Computed values

r2SCAN + SOC run on Ba4 O3 (space group P-43m), electrons in the conduction band (remark: The undoped crystal's own electrons and holes change the coefficient by 10 μV/K or more up to 10¹⁸ per cm³ at 300 K, up to 10¹⁹ at 600 K and up to 10²⁰ at 900 K, and the second set's often at heavier doping and lower temperature too. Those values hang on the gap, and on giving electrons and holes the same relaxation time. r2SCAN usually makes a gap too narrow. HSE06 gives these bands a gap of 0.46 eV) finished: highest power factor over relaxation time (300 K) = 24 ×10¹⁰ W/(m K² s), highest power factor over relaxation time (600 K) = 45 ×10¹⁰ W/(m K² s), highest power factor over relaxation time (900 K) = 51 ×10¹⁰ W/(m K² s)
DFT-r2SCAN run on ordered AlAs0.5P0.5 (space group P-4m2), T/K = 300 finished: lattice thermal conductivity = 64 W/(m K), isotopically pure lattice thermal conductivity = 64 W/(m K), lattice thermal conductivity in 100 nm grains = 21 W/(m K), lattice thermal diffusivity = 39 mm²/s, isochoric heat capacity = 1.63 MJ/(m³ K), heat capacity weighted anharmonic linewidth percent of frequency = 0.34
r2SCAN+U run on In1 Mg1 Mn1 O4 (space group P4122) finished: bulk modulus = 156 GPa
r2SCAN+U+rVV10 run on Ge1 O7 W2 (space group P-1) (remark: the magnetic order is undecided) finished: largest atomic moment = 0.90 μB, magnetisation = 0.00 T, lead of parallel spins over the best other order = -15.4 meV per magnetic atom
PET-OMat-S (machine-learned potential) run on Ge1 Ni1 Pd1 (space group P4/nmm) finished: formation energy = -0.46 eV/atom
r2SCAN+U run on Al1 Co1 F6 Li1 (space group P42nm) finished: electron density of states mass = 46 m_e, effective density of conduction states at 300 K = 7.9e+21 per cm³, distance to the next conduction band of its spin = 0.00 eV, hole density of states mass = 34 m_e, effective density of valence states at 300 K = 4.9e+21 per cm³, distance to the next valence band of its spin = 0.00 eV
DFT-r2SCAN run on Al1 Mn4 Ti3 (space group P4/mmm) finished: mean Bader charge (Ti) = 1.05 e, mean Bader charge (Mn) = -0.88 e, mean Bader charge (Al) = 0.38 e
r2SCAN+rVV10 run on Rb3Ce2AcTe6 (space group C2/m) finished: nearest neighbours (Ce–Te) = 3.23 Å, nearest neighbours (Ac–Te) = 3.32 Å, nearest neighbours (Rb–Te) = 3.61 Å
r2SCAN+rVV10 shifted to the HSE06 gap run on Cl1 Cs2 I5 Pu1 (space group I4mm) finished: calculated onset above band gap = 0.20 eV, onset of direct absorption at 10 per μm = 1.69 eV, direct absorption at 589 nm = 9.5 per μm, efficiency of an ideal solar cell 0.5 μm thick by direct absorption = 27.8 %
PET-OMAD-S (machine-learned potential) run on ordered In0.5Ga0.5P0.5As0.5 (space group Pmm2), under biaxial strain of -0.8% in the (001) plane finished: energy relative to the unstrained cell = 0.856 meV/atom, mean in-plane stress, positive in tension = -0.723 GPa
DFT-HSE06 run on CuAu-ordered InAlAs2 (space group P-4m2), Mg on Al's site finished: transition level above valence band (0/-1) = 0.04 eV, transition level below conduction band (0/-1) = 1.49 eV
DFT-r2SCAN run on CaCu5-type YCo5 finished: mean Bader basin volume (Y) = 14.3 Å³, mean Bader basin volume (Co) = 13.7 Å³
DFT-r2SCAN run on B2 Nb1 O6 Rb1 (space group Pmn21) finished: hole mass (along c) = 2.0 m_e, hole mass (along b) = 2.1 m_e, hole mass (along a) = 3.2 m_e
DFT-r2SCAN run on Ga1 Li1 Mo1 Ru1 (space group F-43m) finished: formation energy = -0.26 eV/atom
r2SCAN+rVV10 run on Au2 Rb2 Te4 Zr1 (space group C222) finished: electrons per atom (filled shells, Te 5s) = 1.8, band centre from the valence band top (filled shells, Te 5s) = -11.06 eV, electrons per atom (filled shells, Te 5p) = 4.7, band centre from the valence band top (filled shells, Te 5p) = -2.45 eV
r2SCAN+rVV10 run on Na1 Np3 S8 Tl4 (space group R-3m) finished: states at Fermi level with spin-orbit coupling = 0.36 per eV per atom
DFT-r2SCAN run on Pt1 Sn4 (space group P4/nbm) finished: colour CIELAB (L*) = 87, colour CIELAB (a*) = 0.00, colour CIELAB (b*) = 2, colour CIELAB (C*) = 2
DFT-r2SCAN run on CaCuScSeS2 (space group Cmcm) finished: field gradient Vzz (Se) = -4.18 ×10²¹ V/m², field gradient's asymmetry (Se) = 0.80, field gradient Vzz (S) = 3.09 ×10²¹ V/m², field gradient's asymmetry (S) = 0.42, quadrupole coupling size (S) = 5.18 MHz, highest NQR line (S) = 2.67 MHz
r2SCAN+rVV10 with HSE06 band edges run on Pnma NiGe(101) on R-3m RbLuS2(0001) (remark: this method failed a lab check: a barrier's change between two metals on one substrate) finished: electron barrier = 3.00 eV, hole barrier = 0.23 eV
DFT-r2SCAN run on Ca3 In4 La1 (space group R-3m) finished: electrons per atom (filled shells, In 5p) = 2.5, band centre from the Fermi level (filled shells, In 5p) = -1.58 eV
DFT-r2SCAN run on Pt2 Rh6 Ta1 (space group C2/m) finished: elastic constant (C44) = 175 GPa, elastic constant (C55) = 125 GPa, elastic constant (C66) = 173 GPa, elastic constant (C15) = 28.1 GPa, elastic constant (C25) = 6.1 GPa, elastic constant (C35) = -39.5 GPa
r2SCAN+U shifted to the HSE06 gap run on Fr1 H1 Mn1 O10 P3 (space group C2) finished: refractive index at 589 nm (nearly perpendicular to the ab plane) = 1.57, refractive index at 589 nm (along b) = 1.67, refractive index at 589 nm (at 6° from a) = 1.69
SevenNet-0 (machine-learned potential) run on Al2 Co1 Ti2 (space group R3m) finished: formation energy = -0.29 eV/atom
DFT-PBEsol run on Au1 Lu1 S1 Se1 (space group C2/m) finished: volume = 22.8 Å³/atom